Computed values

crystal	space group	method	average volume per atom [Å3/atom]
BaV2As2	#139	DFT (PBEsol)	20.4